VB in Fm-3m by PET-OMat-S (machine-learned potential) => volume of the unit cell (8 atoms) 78.61 Å³, volume per atom 9.826 Å³
ordered Ba0.5Ca0.5O in P63/mmc by N12 => volume of the unit cell (8 atoms) 132.2 Å³
RuSi2 in Fm-3m by RPBE => volume of the unit cell (Z = 4) 186.6 Å³
ordered Sn0.125Si0.875C in P3m1 by DFT (r2SCAN) => volume of the unit cell 176.1 Å³, number of atoms in the cell 16, volume per atom 11.00 Å³
Ag2SbAlTe4 in I-4 by DFT (PBEsol) => volume of the unit cell (Z = 2) 525.5 Å³
ordered ZnS0.5Se0.5 in Cm by PET-OMat-S (machine-learned potential) => volume of the unit cell (16 atoms) 350.2 Å³, volume per atom 21.89 Å³
HfAl4C4 in P-3m1 by DFT (r2SCAN) => volume of the unit cell 210.1 Å³, number of formula units Z 2
TiTa2Nb3N6 in P3m1 by PET-OMat-S (machine-learned potential) => volume of the unit cell (Z = 1) 130.3 Å³
NbSF2 in P4/mmm by DFT (PBEsol) => volume of the unit cell 76.78 Å³, number of atoms in the cell 4, volume per atom 19.19 Å³
Sn3GeSe8 in P-3m1 by r2SCAN+D3(BJ) => volume of the unit cell (12 atoms) 305.1 Å³, volume per atom 25.42 Å³
Si by PW91 => volume of the unit cell 163.8 Å³, number of atoms in the cell 8, volume per atom 20.47 Å³
InGaBi2 in P3m1 by AM05 => volume of the unit cell 141.1 Å³, number of formula units Z 1
CaAuP in P63/mmc by DFT (PBEsol) => volume of the unit cell 121.5 Å³, number of formula units Z 2
Nb3B2 in P4/mbm by DFT (r2SCAN) => volume of the unit cell 126.9 Å³, number of formula units Z 2
ScSF in P4/nmm by DFT (r2SCAN) => volume of the unit cell 82.44 Å³, number of atoms in the cell 6
anatase-type ZrO2 in I41/amd by DFT-LDA => volume of the unit cell (Z = 4) 166.8 Å³
SrAg3Al2 in P6/mmm by r2SCAN+rVV10 => volume of the unit cell 122.4 Å³, number of formula units Z 1
V2Cu5Ni in P-4m2 by mBEEF => volume of the unit cell (Z = 1) 93.10 Å³, volume per atom 11.64 Å³
Y3ScAl4 in Im-3m by hybrid DFT (HSE06) => volume of the unit cell 355.2 Å³, number of formula units Z 2
TiTa2V5C4 in P3m1 by SevenNet-l3i5 (machine-learned potential) => volume of the unit cell 145.0 Å³, number of atoms in the cell 12
Pt2Co3Si4 in P3m1 by r2SCAN+rVV10 => volume of the unit cell 121.4 Å³, number of formula units Z 1
MnPd14Ag in P4/mmm by DFT (r2SCAN) => volume of the unit cell 241.0 Å³, number of atoms in the cell 16
HfTa6P4 in P-6m2 by DFT (PBEsol) => volume of the unit cell (11 atoms) 174.4 Å³
claudetite (As2O3) by r2SCANh => volume of the unit cell (Z = 4) 325.4 Å³